Calculated properties

- LaZnSbO in P4/nmm: SevenNet-l3i5 (machine-learned potential) volume of the conventional unit cell 174.5 Å³, number of formula units Z 2
- ThRhSi3 in I4mm: r2SCAN meta-GGA volume of the conventional unit cell 175.6 Å³, number of formula units Z 2
- AuHg2 in Cmcm: r2SCAN+D4 volume of the conventional unit cell 520.8 Å³, number of formula units Z 8, volume per atom 21.70 Å³
- VNbMo6 in Amm2: SOGGA volume of the conventional unit cell (Z = 2) 242.9 Å³
- Ca2InO3F in P4/nmm: r2SCAN meta-GGA volume of the conventional unit cell 203.3 Å³, number of formula units Z 2
- GaB3N3As in Cm: DFT-LDA volume of the conventional unit cell 187.3 Å³, number of formula units Z 2
- orthorhombic zinc silicon nitride in Pna21: MS1 volume of the conventional unit cell (16 atoms) 165.8 Å³
- Cu2NiWS5 in P3: r2SCAN+rVV10 volume of the conventional unit cell 1235 Å³, number of atoms in the cell 72
- WRh3Al4 in Pmmm: DFT (PBEsol) volume of the conventional unit cell (Z = 1) 108.9 Å³, volume per atom 13.61 Å³
- Cu3Ga2Sb3 in P1: r2SCAN+rVV10 volume of the conventional unit cell (16 atoms) 354.9 Å³, volume per atom 22.18 Å³
- KCuH2 in C2/m: r2SCAN meta-GGA volume of the conventional unit cell 251.2 Å³, number of atoms in the cell 16
- ordered Hf0.5Ti0.5O2 in I41md: DFT (PBE) volume of the conventional unit cell 277.4 Å³, number of atoms in the cell 24
- SrCdOSe in P63mc: DFT (PBEsol) volume of the conventional unit cell 179.8 Å³, number of formula units Z 2, volume per atom 22.48 Å³
- NbCo5 in Cmmm: HSE06 hybrid DFT (remark: doubtful: the cell isn't fully relaxed) volume of the conventional unit cell 152.2 Å³, number of formula units Z 2
- full-Heusler Co2MnGa: DFT (PBEsol) volume of the conventional unit cell 180.9 Å³, number of atoms in the cell 16, volume per atom 11.31 Å³
- La2ZnRhSe6 in P21/c: r2SCAN+rVV10 volume of the conventional unit cell 910.8 Å³, number of formula units Z 4, volume per atom 22.77 Å³